Simulation summary

[PET-OMat-S (machine-learned potential)] Fe2B in I4/mcm: conventional cell volume = 108.3 Å³, number of atoms in the cell = 12
[r²SCAN] VPd12Sn3 in P4/mmm: unit cell volume (16 atoms) = 250.6 Å³
[GGA-PBEsol] Y2GaCu3O6 in C2/m (remark: doubtful: it relaxed to a cell whose proportions differ from the given one's by over 8%): unit cell volume = 327.5 Å³, number of formula units Z = 2
[SevenNet-l3i5 (machine-learned potential)] CrTaS4 in Cmmm: cell volume (Z = 2) = 223.1 Å³
[HSE] SrZrO3 in R-3c: unit cell volume (hexagonal axes) = 415.4 Å³, number of atoms in the cell = 30, volume per atom = 13.85 Å³
[HSE] RbAg2AsO4 in I-42m: cell volume = 262.1 Å³, number of atoms in the cell = 16, volume per atom = 16.38 Å³
[PET-OMAD-S (machine-learned potential)] Cu2Ge3 in P6_3/mmc: unit cell volume = 159.2 Å³, number of atoms in the cell = 10, volume per atom = 15.92 Å³
[GGA-PBEsol] Sr2B2O5 in Immm: cell volume = 281.1 Å³, number of formula units Z = 2
[r²SCAN] Pb3ZnSTeSe2 in Amm2: unit cell volume = 477.2 Å³, number of formula units Z = 2
[r²SCAN] PtCu22Au4 in F-43m: conventional cell volume = 1366 Å³, number of formula units Z = 4
[r²SCAN] Bi2NpMoO8 in Cmmm: unit cell volume = 359.3 Å³, number of atoms in the cell = 24, volume per atom = 14.97 Å³
[GGA-PBE] WCo2 in P-3m1 (remark: doubtful): conventional cell volume = 37.54 Å³, number of atoms in the cell = 3